Calculated properties

When ScV2Fe9 in R-3m is calculated with r2SCAN meta-GGA, the magnetic moment is 1.32 μB/atom.

We ran r²SCANh, of the electrons alone, at long wavelengths on SrHg3Ti4O12 in R3 and found that its birefringence is 0.046 and its refractive index is 2.491.

When Fe2CoPt in I4/mmm is calculated with r²SCAN with spin–orbit coupling, the magnetic anisotropy constant is 6.28 MJ/m³, the magnetic anisotropy energy is 0.67 meV per magnetic atom, the magnetic anisotropy field is 8.3 T, the magnetic hardness parameter is 1.48, the bound on the energy product is 716 kJ/m³ and the spin magnetisation is 1.90 T.

When H_i in AgMoO2(PO4) in P21/c is calculated with r²SCAN with HSE06 band edges (remark: further charges may be stable), the zero phonon line (hole capture at charge 0) is 2.00 eV, the relaxation energy (hole capture at charge 0) is 0.66 eV, the mean phonon energy (hole capture at charge 0) is 100 meV, the classical barrier to nonradiative capture (hole capture at charge 0) is 0.69 eV, the emission peak if radiative (hole capture at charge 0) is 1.34 eV and the emission width at 300 K (hole capture at charge 0) is 0.62 eV.